Within r²SCAN+rVV10+SOC, SnZnTe2 (P-6m2, No. 187) is found to have a volume of the conventional unit cell (Z = 2) of 298.3 Å³ and a volume per atom of 37.29 Å³.
HfNbC2 (P4/mmm) was studied in r2SCAN meta-GGA, where its conventional cell volume equals 47.28 Å³, its number of formula units Z equals 1 and its volume per atom equals 11.82 Å³.
Within SevenNet-0 (machine-learned potential), Al3InC2O2 (P3m1) is found to have a cell volume V of 102.6 Å³, a number of formula units Z of 1 and a volume per atom of 12.83 Å³.
URhGa5 (P4/mmm, No. 123) was studied in HSE06 hybrid DFT, where its conventional cell volume (Z = 1) equals 122.9 Å³.
Within r2SCAN meta-GGA, Li2MoO4 (I-42m, No. 121) is found to have a cell volume V (14 atoms) of 186.1 Å³.
Ba3HfTiO7 (I4mm, No. 107) was studied in r2SCAN meta-GGA, where its volume of the conventional unit cell equals 360.8 Å³ and its number of formula units Z equals 2.
Within r²SCAN+SOC, InGa3PAs3 (P3m1) is found to have a unit cell volume of 187.9 Å³ and a number of formula units Z of 1.
Within MACE-MPA-0 (machine-learned potential), zinc-blende HgSe (F-43m, No. 216) is found to have a cell volume V of 248.9 Å³ and a number of atoms in the cell of 8.
Within r2SCAN meta-GGA, YMnS3 (Pnma, No. 62) is found to have a unit cell volume (20 atoms) of 391.6 Å³.
Within DFT-LDA, ZrAu2Al (Fm-3m, No. 225) is found to have a volume of the conventional unit cell of 277.7 Å³, a number of atoms in the cell of 16 and a volume per atom of 17.35 Å³.
Within r2SCAN meta-GGA, BaCrF7 (P21/c) is found to have a unit cell volume (36 atoms) of 510.5 Å³.
Within DFT (PBEsol), HfNbCSi (R3m, No. 160) is found to have a unit-cell volume (hexagonal axes, Z = 3) of 174.0 Å³.
rutile VO2 was studied in SCAN, where its unit cell volume (6 atoms) equals 58.50 Å³.
bcc Fe was studied in revTPSS, where its volume of the unit cell equals 21.82 Å³, its number of atoms in the cell equals 2 and its volume per atom equals 10.91 Å³.
Within r²SCAN+SOC, YScN2 (P3m1, No. 156) is found to have a cell volume (Z = 3) of 156.0 Å³ and a volume per atom of 13.00 Å³.
PtLi4 (Im-3m, No. 229) was studied in DFT (PBE), where its conventional cell volume (Z = 2) equals 197.2 Å³.
monoclinic fergusonite LuNbO4 was studied in HSE12s+SOC, where its unit cell volume equals 281.7 Å³, its number of atoms in the cell equals 24 and its volume per atom equals 11.74 Å³.
Within PET-OMAD-S+D3(BJ) (machine-learned potential), delafossite ScCuO2 (R-3m) is found to have a unit cell volume (hexagonal axes, Z = 3) of 147.3 Å³ and a volume per atom of 12.27 Å³.
Within r2SCAN meta-GGA, Ca2HgTl (Amm2, No. 38) is found to have a unit-cell volume of 230.5 Å³ and a number of formula units Z of 2.
Within DFT (PBEsol), Ti3CoSi8 (Pm-3m) is found to have a unit-cell volume of 193.3 Å³ and a number of formula units Z of 1.
Within r2SCAN meta-GGA, BaO (P-4b2, No. 117) is found to have a unit cell volume of 449.9 Å³ and a number of formula units Z of 8.
NaLiLu2O4 (R3m, No. 160) was studied in HSE06 hybrid DFT, where its unit cell volume (hexagonal axes) equals 310.8 Å³ and its number of atoms in the cell equals 24.
Within PBE+D3, Na3Sn2ClF6 (R-3c, No. 167) is found to have a conventional cell volume (hexagonal axes, Z = 6) of 1232 Å³ and a volume per atom of 17.11 Å³.
Within DFT (PBEsol), ordered Ta0.5Nb0.5N (Pmm2, No. 25) is found to have a cell volume (4 atoms) of 42.59 Å³.
Within r²SCAN+U, CoVO(PO4) (C2/c, No. 15) is found to have a unit-cell volume of 353.9 Å³ and a number of atoms in the cell of 32.
Within r2SCAN meta-GGA, Ti7Si4N13 (R-3m, No. 166) is found to have a conventional cell volume (hexagonal axes) of 722.2 Å³ and a number of atoms in the cell of 72.
VTaS4 (P2/c, No. 13) was studied in r2SCAN meta-GGA, where its unit cell volume equals 219.2 Å³ and its number of formula units Z equals 2.
Within rev-vdW-DF2, Sn2PtS2Se4 (P3m1, No. 156) is found to have a unit cell volume (9 atoms) of 208.7 Å³.
Within r2SCAN meta-GGA, Li2Ga2SiTe2S4 (I-42d, No. 122) is found to have a conventional cell volume (Z = 4) of 1063 Å³.
Ti6Ru5As6 (Amm2) was studied in r²SCAN+rVV10, where its conventional cell volume equals 519.2 Å³ and its number of atoms in the cell equals 34.
Within EAM (force field), Ta (Im-3m, No. 229) is found to have a volume of the conventional unit cell of 36.02 Å³ and a number of atoms in the cell of 2.
Within r2SCAN meta-GGA, Ca2Rh3Si (P6_3/mmc, No. 194) is found to have a cell volume of 205.1 Å³ and a number of formula units Z of 2.